{"formula": "MgCd2Se2Te", "sg": "No. 156", "case": "neutral Se-on-Te antisite, relative to the pure elements, supercell of 24 atoms", "xc": "PET-OMAD-S (machine-learned potential)", "formation energy [eV]": -0.4}
{"formula": "W3MoC2", "sg": "No. 10", "case": "neutral vacancy on the W sublattice (site 1 of 3), relative to the pure elements, supercell of 36 atoms", "xc": "HSE06", "remark": "doubtful: it includes the strain energy of another functional's geometry", "formation energy [eV]": 2.4}
{"formula": "Cd3ZnS4", "sg": "P-43m", "case": "neutral Zn vacancy, Zn-rich", "xc": "r²SCAN", "formation energy [eV]": 4.7}
{"formula": "Ba3ZnNb2O9 (barium zinc niobate)", "sg": "No. 164", "case": "neutral vacancy on the Ba sublattice, 2d (1/3, 2/3, z) with z = 0.34, Ba-rich chemical potentials", "xc": "r²SCAN", "formation energy [eV]": 9.7}
{"formula": "Sc2InN3", "sg": "No. 47", "case": "neutral vacancy on the Sc sublattice (site 2 of 3), relative to the pure elements, supercell of 48 atoms", "xc": "r²SCAN", "formation energy [eV]": 9.6}
{"formula": "Ti3AsN", "sg": "No. 63", "case": "neutral N-on-As antisite, relative to the pure elements, supercell of 30 atoms", "xc": "GGA-PBEsol", "formation energy [eV]": 1.0}
{"formula": "AgCuCdSiS4", "sg": "I-4", "case": "neutral Cu vacancy, Cu-rich", "xc": "r²SCAN", "formation energy [eV]": 0.7}
{"formula": "Hf2FePdCu2Al2", "sg": "No. 25", "case": "neutral vacancy on the Hf sublattice, relative to the pure elements, supercell of 32 atoms", "xc": "MACE-MPA-0 (machine-learned potential)", "formation energy [eV]": 1.0}
{"formula": "B2 WMo", "sg": "No. 221", "case": "neutral vacancy on the Mo sublattice, 32-atom cell, W-rich growth conditions", "xc": "MACE-MPA-0 (machine-learned potential)", "formation energy [eV]": 3.6}
{"formula": "Ti3MoRuCo", "sg": "No. 99", "case": "neutral vacancy on the Ru sublattice, relative to the pure elements, supercell of 24 atoms", "xc": "r2SCAN+rVV10", "formation energy [eV]": 2.6}
{"formula": "WO(P2O7)", "sg": "No. 12", "case": "neutral vacancy on the P sublattice, 4i, frac. coords. 0.34 0 0.95, μ_P at the P-rich limit", "xc": "r2SCAN+rVV10", "formation energy [eV]": 11.6}
{"formula": "Mn2CoSi", "sg": "I4/mmm", "case": "neutral Co-on-Si antisite, 32-atom cell, from the pure elements", "xc": "GGA-PBEsol", "remark": "doubtful", "formation energy [eV]": 2.2}
{"formula": "In5AlSb6", "sg": "P-4m2", "case": "neutral Sb-on-In antisite (site 2 of 3), 24-atom cell, from the pure elements", "xc": "HSE06", "remark": "doubtful: it includes the strain energy of another functional's geometry", "formation energy [eV]": 1.9}
{"formula": "Mn2VAl", "sg": "No. 225", "case": "neutral vacancy on the Mn sublattice, at the Mn-rich extreme", "xc": "r²SCAN", "formation energy [eV]": 1.9}
{"formula": "Ba3Sn2P4", "sg": "P21/c", "case": "neutral P vacancy, site 4e at 0.49 0.2 0.79, P-rich", "xc": "r2SCAN+rVV10", "formation energy [eV]": 1.6}
{"formula": "Mg14CoMnO16", "sg": "P4/mmm", "case": "neutral Co vacancy, Co-rich", "xc": "r2SCAN+U", "formation energy [eV]": 1.6}
{"formula": "RuSiP3O11", "sg": "R-3c", "case": "neutral O vacancy, site 36f at 0.09 0.22 0.87, O-rich", "xc": "r²SCAN", "formation energy [eV]": 3.6}
{"formula": "kotoite-type cobalt orthoborate", "case": "neutral vacancy on the Co sublattice, lattice site 2a (0 0 0), μ_Co at the Co-rich limit", "xc": "r2SCAN+U", "formation energy [eV]": 3.3}
{"formula": "Ta6Mo5Co", "sg": "Immm", "case": "neutral Mo vacancy (site 3 of 3), 24-atom cell, from the pure elements", "xc": "HSE06", "remark": "doubtful: it includes the strain energy of another functional's geometry", "formation energy [eV]": 3.1}
{"formula": "Y3NbFe8", "sg": "No. 8", "case": "neutral Nb-on-Fe antisite (site 1 of 4), relative to the pure elements, supercell of 36 atoms", "xc": "GGA-PBEsol", "formation energy [eV]": 0.5}
{"formula": "Cs3CoBr5", "sg": "No. 140", "case": "neutral vacancy on the Br sublattice, Wyck. 16l, x/a = 0.15, y/b = 0.65, z/c = 0.34, Br-rich chemical potential limit", "xc": "r2SCAN+U+rVV10", "formation energy [eV]": 2.9}
{"formula": "RbGeVCl6", "sg": "No. 149", "case": "neutral Cl self-interstitial, relative to the pure elements, supercell of 27 atoms", "xc": "PET-OMat-S (machine-learned potential)", "formation energy [eV]": -0.8}
{"formula": "Rb2Ti6O13", "sg": "C2/m", "case": "neutral O vacancy, O-rich", "xc": "r²SCAN", "formation energy [eV]": 5.5}
{"formula": "La8Cu7O19", "sg": "No. 15", "case": "neutral vacancy on the O sublattice, 8f position, fractional coordinates 0.05, 0.47, 0.97, oxygen-rich environment", "xc": "r²SCAN", "formation energy [eV]": 2.1}